PBEsol+DMFT run on orthorhombic LaNiPdAs2 [F222, No. 22] finished: Sommerfeld parameter γ = 5.205 mJ/(mol K²)
harmonic phonons (r²SCAN+U, with PBEsol+U's Born charges) run on orthorhombic CuNi3O4 [Cmmm, No. 65] finished: upper limit over lower limit of the lowest-frequency gap in the r2SCAN+U phonon spectrum (set to 1 without a gap) = 1, vibrational zero-point energy at the r2SCAN+U level = 58.7 meV per atom, S_vib (298 K, r2SCAN+U) = 156.8 J/(mol K), r2SCAN+U harmonic constant-volume heat capacity at 298 K = 162.4 J/(mol K), volumetric specific heat at 298 K from r2SCAN+U harmonic phonons = 3.63 MJ/(m³·K)
r²SCAN run on tetragonal Y2CuAu3Ga4 [P-4m2, No. 115] finished: energy above the convex hull = 11 meV per atom, cohesive energy Ec = 4.00 eV/atom, density of states at the Fermi level = 0.42 per eV per atom, bare electronic specific heat coefficient γ = 9.8 mJ/(mol K²), crystal density = 9.74 g/cm³, ΔEf with SOC = -0.652 eV/atom
r²SCAN run on monoclinic Mn3Al4Si2 [C2, No. 5] finished: energy above the convex hull = 95 meV per atom, cohesive energy Ec = 3.92 eV/atom, density of states at the Fermi level = 0.42 per eV per atom, bare electronic specific heat coefficient γ = 8.82 mJ/(mol K²), crystal density = 4.69 g/cm³
r²SCAN run on amorphous W4Ni3BP2 (remark: a learned potential made the glass) finished: density of states at the Fermi level = 0.52 per eV per atom, bare linear-in-T coefficient of the electronic specific heat = 1.4 ×10⁻⁴ k_B/K per atom
PET-OMAD-S (machine-learned potential) run on L12 ZrAl3 [Pm-3m, No. 221] finished: min. optical phonon freq. at Γ (imag. as negative) = 205.3 cm-1, average linear thermal expansion coefficient at 300 K = 14.47 ppm/K, average Grüneisen parameter at 300 K = 1.870, heat capacity at constant pressure (300 K) = 92.28 J/(mol K), S(298.15 K) = 104.04 J/(mol K); vs measured: ZrAl3 (tetragonal, I4/mmm): linear thermal expansion coefficient = 12.1 10⁻⁶/K
PBEsol+DMFT run on BaCaNi [P21/m], -1% uniaxial strain along [100] finished: Sommerfeld parameter γ = 3.861 mJ/(mol K²)
r²SCAN run on orthorhombic Ca6Cu2Ag [Immm, No. 71] finished: energy above the convex hull = 44 meV per atom, cohesive energy Ec = 2.66 eV/atom, density of states at the Fermi level = 0.78 per eV per atom, bare electronic specific heat coefficient γ = 16.47 mJ/(mol K²), crystal density = 2.97 g/cm³